Computed values

When Hf3VO8 in C2/m is calculated with DFT (PBEsol), the volume of the unit cell is 281.2 Å³ and the number of formula units Z is 2.

We ran r2SCAN meta-GGA on Zn3Ag6Si5Te12 in R3 and found that its cell volume (hexagonal axes) is 2255 Å³ and its number of atoms in the cell is 78.

When La2CoGaO6 in R-3 is calculated with r²SCAN+U, the unit cell volume (hexagonal axes) is 340.8 Å³, the number of atoms in the cell is 30 and the volume per atom is 11.36 Å³.

When Al6Te7 in P21/m is calculated with DFT (PBE), the volume of the unit cell (26 atoms) is 704.8 Å³.

We ran MACE-MPA-0 (machine-learned potential) on MgZnCdO3 in P1 and found that its unit-cell volume (Z = 2) is 164.3 Å³.

When WMgSe4 in C2/c is calculated with DFT-LDA, the unit cell volume is 563.7 Å³, the number of formula units Z is 4 and the volume per atom is 23.49 Å³.

When K3BAsP in Cc is calculated with DFT (PBEsol), the conventional cell volume is 699.6 Å³ and the number of formula units Z is 4.

We ran rev-vdW-DF2 on In2B2N3As in Imm2 and found that its cell volume V (Z = 2) is 214.5 Å³.